Simulation summary

When Mg(NO3)2 (Pa-3) is calculated with r2SCAN+rVV10, the volume of the unit cell (36 atoms) is 421.2 Å³.

We ran r2SCAN+rVV10 on Cs2MgI2Br2 (I4/mmm) and found that its unit cell volume (14 atoms) is 548.7 Å³.

We ran optB88-vdW on half-Heusler ZrCoSb and found that its volume of the conventional unit cell is 226.5 Å³, its number of atoms in the cell is 12 and its volume per atom is 18.88 Å³.

When the vanadium nickel boride VNiB2 (Pmma, orthorhombic) is calculated with PBE, the volume of the unit cell (8 atoms) is 69.44 Å³.

We ran PBE on the Li-Mg-Pb compound Li2MgPb (P6_3/mmc, hexagonal) and found that its unit cell volume (Z = 2) is 183.1 Å³ and its volume per atom is 22.89 Å³.

When Ba4Cu5Ag (R3m) is calculated with r2SCAN, the cell volume V (hexagonal axes) is 902.1 Å³ and the number of atoms in the cell is 30.

We ran r2SCAN+rVV10 on scandium iodide (R-3, rhombohedral) and found that its conventional cell volume (hexagonal axes, Z = 6) is 909.1 Å³ and its volume per atom is 37.88 Å³.

We ran SevenNet-0 (machine-learned potential) on MgZn4STe4 (I-4m2) and found that its cell volume (20 atoms) is 568.7 Å³.

We ran PBEsol on the Fe-Pt-Ni compound Fe2PtNi (Cmmm, orthorhombic) and found that its cell volume (Z = 2) is 98.42 Å³.

We ran PBE on B2 TiRu (Pm-3m, cubic) and found that its unit cell volume (Z = 1) is 29.20 Å³.

When Rb2TlSbO4 (I-4, tetragonal) is calculated with r2SCAN, the unit-cell volume is 358.2 Å³, the number of atoms in the cell is 16 and the volume per atom is 22.39 Å³.

We ran PBEsol on the Pt-Ag compound PtAg2 (Cmcm, orthorhombic) and found that its unit cell volume (Z = 4) is 192.6 Å³.

We ran r2SCAN on Ag4Zn3Al (I4/mmm) and found that its conventional cell volume is 250.9 Å³, its number of formula units Z is 2 and its volume per atom is 15.68 Å³.

We ran PET-OMAD-S (machine-learned potential) on Zn5S2Se3 (I-4m2, tetragonal) and found that its unit cell volume is 421.1 Å³, its number of formula units Z is 2 and its volume per atom is 21.05 Å³.

We ran PBE on the potassium indium telluride KInTe2 (I4/mcm, tetragonal) and found that its unit cell volume (16 atoms) is 577.2 Å³.

We ran r2SCAN on HgCdSTe (R3m) and found that its unit cell volume (hexagonal axes, 24 atoms) is 730.7 Å³.